crystal; space group; case; method; remark; result
Sc3IrAu2; P4/mmm; -; DFT (r2SCAN); elastically unstable; mass density 10.8 g cm⁻³
BaFe2(SeO3)4; No. 13; -; r2SCAN+U; -; "root-mean-square displacement of selenium atoms along a at 298 K 0.092 Å; root mean square displacement (RMSD) of Se along the crystallographic b axis at 298 K 0.092 Å; rms thermal displacement of Se atoms parallel to c at 298 K 0.091 Å; root-mean-square displacement of oxygen atoms along a at 298 K 0.119 Å; root mean square displacement (RMSD) of O along the crystallographic b axis at 298 K 0.105 Å; rms thermal displacement of O atoms parallel to c at 298 K 0.127 Å"
Al4SiO8; No. 12; nitrogen atom occupying an oxygen lattice site (NO), 4i site at (0.36, 0, 0.54); r2SCAN with HSE06 band edges; -; "(-/0) level relative to the valence band maximum 2.06 eV; (-/0) level's depth below the conduction band minimum 4.57 eV"
BaSrMgTe3; No. 62; -; r2SCAN+rVV10; -; "magnitude of CQ(Sr) 16.9 MHz; highest ν_NQR(Sr) 2.69 MHz; Vzz(Mg) -0.22 ×10²¹ V/m²; EFG asymmetry (Mg) 0.64; magnitude of CQ(Mg) 1.05 MHz; highest ν_NQR(Mg) 0.296 MHz"
YAlNb2O8; C2; -; DFT (r2SCAN); -; "mass density 5.482 g cm⁻³; mean NN distance 1.891 Å; unit-cell parameter a 6.765 Å; b 10.56 Å; c 4.914 Å; lattice angle β of the conventional cell 132.1 °"
GaAlBiSb; Cc; +1.5% shear strain between [001] and [010]; DFT (r2SCAN); -; "strain energy Es 0.685 meV/atom; τ_shear 0.478 GPa"
C14H20CoSi2; No. 4; -; hybrid DFT (HSE06); -; theoretical minimum vertical gap between the valence and conduction bands 2.33 eV
FeRhPd2; No. 59; -; DFT (r2SCAN); -; density of states at the Fermi energy 0.64 per eV per atom